DFT results

Within r2SCAN, Ba₂Ga₃Si in #69 is found to have an elastic constant (C44) of 32.6 GPa, an elastic constant (C55) of 45.9 GPa and an elastic constant (C66) of 32.8 GPa.
Within r²SCAN+rVV10, LiHgNpCl₆ in #149 is found to have a formation energy of -1.79 eV per atom.
Within r²SCAN+rVV10, Rb₂CaThS₄ in #10 is found to have a field gradient Vzz (Ca) of 1.16 ×10²¹ V/m², a field gradient's asymmetry (Ca) of 0.19, a quadrupole coupling size (Ca) of 1.15 MHz, a highest NQR line (Ca) of 0.245 MHz, a field gradient Vzz (Th) of 20.4 ×10²¹ V/m² and a field gradient's asymmetry (Th) of 0.73.
SrPd₅Si₃ in #63 was studied in r2SCAN, where its formation energy equals -0.73 eV per atom.
Within r2SCAN, NaCu₂O₂ in #62 is found to have a gain of a spin spiral over the lowest collinear order of 0.4 meV per magnetic atom.
K₃Tl₂CaO₆ in #12 was studied in r2SCAN, where its formation energy equals -1.46 eV per atom.
Zr₂Ti₃VO₂ in #44 (-3.6% uniaxial strain along [010], other dimensions held) was studied in MGGAC, where its calculated band gap equals 0.00 eV.
ZnMn₃O₇ in #148 was studied in r²SCAN+U shifted to the HSE06 gap, where its onset of direct absorption at 1 per μm equals 3.52 eV, its calculated onset above band gap equals 0.15 eV, its onset of direct absorption at 10 per μm equals 3.80 eV, its direct absorption at 589 nm equals 0.00 per μm and its efficiency of an ideal solar cell 0.5 μm thick by direct absorption equals 1.2 %.
ordered La₂PtPdAs₁.₅P₀.₅ in #5 was studied in PBEsol, where its density equals 9.127 g/cm³, its mean distance to the nearest neighbour equals 2.682 Å, its lattice constant a equals 8.629 Å, its lattice constant b equals 14.94 Å, its lattice constant c equals 9.077 Å and its β of the conventional cell equals 118.4 °.
Within r2SCAN, Na₃LuBr₆ in #146 (remark: without LO-TO splitting) is found to have a highest zone-center phonon of 173 cm⁻¹.
Within r²SCAN+rVV10, Au2O(SeO3)2 in Pba2 is found to have an elastic constant (C11) of 73.7 GPa, an elastic constant (C12) of 47.2 GPa, an elastic constant (C13) of 16.0 GPa, an elastic constant (C22) of 134 GPa, an elastic constant (C23) of 34.6 GPa and an elastic constant (C33) of 48.1 GPa.
amorphous Si-doped In₂O₃ (7 cation % Si) was studied in r²SCAN+rVV10 (remark: a learned potential made the glass), where its harmonic heat capacity (500 K) equals 0.429 J/(g K) and its harmonic heat capacity (600 K) equals 0.442 J/(g K).
Substitutional aluminum on the tin site in strontium stannate in #74 was studied in r²SCAN with HSE06 band edges (remark: further charges may be stable; The perfect crystal gains by a distortion that a defect or a carrier set off in another calculation, so it is probably unstable at 0 K, and these numbers are for the undistorted form), where its zero phonon line (electron capture at charge 0) equals 2.42 eV, its relaxation energy (electron capture at charge 0) equals 1.01 eV, its mean phonon energy (electron capture at charge 0) equals 54 meV, its lower bound on the Huang Rhys factor (electron capture at charge 0) equals 18.6, its classical barrier to nonradiative capture (electron capture at charge 0) equals 0.49 eV and its emission peak if radiative (electron capture at charge 0) equals 1.41 eV.
CdInNO in #26 was studied in PBEsol+U+D4, where its volume equals 15.6 Å³ per atom.
Tl₆SCl₄ in #128 was studied in r²SCAN+rVV10, where its rms displacement along one axis at 298 K (Tl) equals 0.176 Å, its rms displacement along one axis at 298 K (S) equals 0.133 Å and its rms displacement along one axis at 298 K (Cl) equals 0.174 Å.
Within r²SCAN+rVV10, a neutral tellurium vacancy defect in CsBiZnTe₃ in #63 (Te-rich) is found to have a formation energy of 1.71 eV.
Within PBEsol, Ba₂MgInZn₂Ga₄ in #21 (-0.5% biaxial strain in the (001) plane) is found to have a lowest optical phonon at the zone centre (negative if imaginary) of 52.03 cm⁻¹.
LaSe₂F in #2 was studied in HSE06, where its calculated least direct gap equals 1.86 eV and its calculated band gap with spin-orbit coupling equals 1.78 eV.
MgCdZn2Se2S2 in Cm was studied in TASK, where its hole mass (harmonic mean over directions) equals 0.695 m_e.
Lu₆CoBr₁₀ in #2 was studied in r²SCAN+rVV10, where its electrons per atom (filled shells, Lu 5d) equals 1.9, its band centre from the valence band top (filled shells, Lu 5d) equals -3.23 eV, its electrons per atom (filled shells, Lu 4f) equals 14, its band centre from the valence band top (filled shells, Lu 4f) equals -5.53 eV, its electrons per atom (filled shells, Co 3d) equals 7.8 and its band centre from the valence band top (filled shells, Co 3d) equals -1.86 eV.
MnFe₃ in #10 was studied in PBEsol, where its lattice constant a equals 2.389 Å, its lattice constant b equals 3.945 Å, its lattice constant c equals 4.624 Å, its density equals 8.605 g/cm³, its mean distance to the nearest neighbour equals 2.389 Å and its β of the conventional cell equals 99.87 °.
Within r2SCAN, YCu2Si2 in P4/nmm is found to have a volume of 15.6 Å³ per atom.
Within r²SCAN+rVV10 with HSE06 band edges, substitutional chlorine on the selenium site in TeSe₅ in #5 (site 4c at 0.11 0.62 0.82, in the growth that favours it most) is found to have a formation energy with Fermi level at valence band top (charge +1) of 0.67 eV, a formation energy with Fermi level at valence band top (charge 0) of 1.26 eV and a formation energy with Fermi level at valence band top (charge -1) of 2.18 eV.
Within r²SCAN+U, CaMgVF₆ in #163 is found to have a Curie Weiss temperature of -0.99 K.